Simulation summary

crystal, symmetry, theory, remark, result
Mg3ZnTe4, P-43m, r²SCAN and r²SCAN+rVV10, signs depend on the cell's orientation, Pockels tensor component r41 (electronic part) -2.04 pm/V
Zr2TiPt4Sb4, I-42m, r2SCAN, signs depend on the cell's orientation, Pockels tensor component r41 (electronic part) 1.67 pm/V; Pockels tensor component r63 (electronic part) 1.61 pm/V
La3AgGeS7, P6_3, r2SCAN, signs depend on the cell's orientation, Pockels tensor component r51 (electronic part) -0.49 pm/V; Pockels tensor component r33 (electronic part) 0.28 pm/V; Pockels tensor component r13 (electronic part) -0.49 pm/V; Pockels tensor component r41 (electronic part) 0.00 pm/V